Al3NP2 (Pm); DFT (PBEsol); unit-cell volume 196.7 Å³; number of formula units Z 2
ZrSr$_{2}$Se$_{4}$ (P$\bar{6}$2m); r2SCAN meta-GGA; unit-cell volume 580.2 Å³; number of atoms in the cell 21
ordered In$_{0.8}$Al$_{0.2}$As$_{0.6}$Sb$_{0.4}$ (R3m); PET-OMat-S (machine-learned potential); unit-cell volume (hexagonal axes) 931.7 Å³; number of atoms in the cell 30
BiCdO$_{3}$ (R3); SevenNet-l3i5 (machine-learned potential); unit-cell volume (hexagonal axes, 30 atoms) 454.5 Å³
C$_{10}$H$_{8}$CdN$_{6}$S$_{2}$ (Cmce); r²SCAN+rVV10; unit-cell volume (Z = 4) 1283 Å³
SnLa$_{4}$SeS$_{2}$ (I$\bar{4}$m2); DFT (PBEsol); unit-cell volume 442.3 Å³; number of atoms in the cell 16
BaCa2La (P4/mmm); PET-OMAD-S (machine-learned potential); unit-cell volume 171.2 Å³; number of atoms in the cell 4
Mn$_{6}$Te$_{5}$S (R3); HSE06 hybrid DFT; unit-cell volume (hexagonal axes, 36 atoms) 855.9 Å³; volume per atom 23.78 Å³
Mo$_{2}$SbTe$_{3}$ (P$\bar{3}$m1); r²SCAN+rVV10; unit-cell volume 289.9 Å³; number of formula units Z 2; volume per atom 24.16 Å³
Cu3In7 (Im-3m); r2SCAN meta-GGA; unit-cell volume 837.6 Å³; number of formula units Z 4
VBiPbO$_{5}$ (P$\bar{1}$); HSE06 hybrid DFT; unit-cell volume (Z = 2) 271.5 Å³; volume per atom 16.97 Å³
CrNa$_{4}$O$_{5}$ (I4); r²SCAN+U; unit-cell volume 237.4 Å³; number of formula units Z 2